First-principles data

Crystal, Symmetry, Case, Method, Remark, Result
AlRu3Ta2, "P4/mmm, #123", -, HSE12s+SOC, -, computed electronic band gap 0.00 eV
Nb2FePtSn2, I-42d, -, r2SCAN with spin–orbit coupling, "The undoped crystal's own electrons and holes change the coefficient by 10 μV/K or more up to 10¹⁸ per cm³ at 600 K and up to 10¹⁹ at 900 K, and the second set's often at heavier doping and lower temperature too. Those values, of which some even have their sign reversed, hang on the gap, and on giving electrons and holes the same relaxation time. HSE06 gives these bands a gap of 1.08 eV", undoped thermopower at 600 K with ∇T along a -295 μV K⁻¹; undoped thermopower at 900 K with ∇T along a -168 μV K⁻¹; Seebeck coefficient Sc of the undoped material at 600 K -646 μV K⁻¹; Seebeck coefficient Sc of the undoped material at 900 K -434 μV K⁻¹
KNaMnO2, Cccm, at 300 K, r2SCAN+U, -, phononic part of the thermal conductivity 1.6 W/mK; monoisotopic lattice thermal conductivity 1.6 W/mK; lattice thermal conductivity including grain-boundary scattering (100 nm grains) 1.4 W/mK; lattice thermal diffusivity αL 0.67 mm²/s; volumetric specific heat at constant volume 2.34 MJ/(m³ K); heat-capacity-weighted mean anharmonic linewidth relative to frequency (%) 5.8
AlCaGa3Ir, "Pmma, #51", iridium-193 Mössbauer spectra, DFT (r2SCAN), -, chemical isomer shift of Ir relative to iridium metal 0.34 mm/s
C14H8N2S2, "P21/c, #14", -, r2SCAN+rVV10, -, G-modulus 6.4 GPa; modulus of elasticity in tension 16.5 GPa; Poisson coefficient 0.30; crystallographic density Dx 1.61 g/cm^3; bulk modulus B 13.1 GPa; universal anisotropy factor AU 3.9
Y2Sc4Ge3O2, I4/mmm, -, DFT-PBEsol, -, C33 189.2 GPa; C44 57.15 GPa; isotropic Poisson ratio (VRH) 0.233
CaNiF6, R-3, -, r2SCAN+U, -, B0 28 GPa
ordered Sr4As0.5P2.5, "I-4, #82", -, r2SCAN+rVV10, -, Sr-4d N(EF) per eV per Sr atom 0.31; As-4s N(EF) per eV per As atom 0.007; As-4p N(EF) per eV per As atom 2.00; P-3p N(EF) per eV per P atom 1.58
Mg2HfGa5, I4/mmm, -, DFT (r2SCAN), -, formation energy from the elements -0.22 eV/atom
BaCdCu2Zn, I-4m2, -, DFT-PBEsol, doubtful: it relaxed to a cell whose proportions differ from the given one's by over 8%, softest optical mode frequency at q = 0 (negative if unstable) 80.19 cm⁻¹
Bi2Mg2Sr, "P-3m1, #164", -, r2SCAN+rVV10, -, hull distance 0.0 meV/atom; atomization energy per atom 2.89 eV/atom; crystallographic density Dx 5.82 g/cm^3; formation energy with SOC -0.726 eV/atom
In7LaPt2, "I4/mmm, #139", -, DFT (r2SCAN), -, density of states at the Fermi energy including spin-orbit interaction 0.32 per eV per atom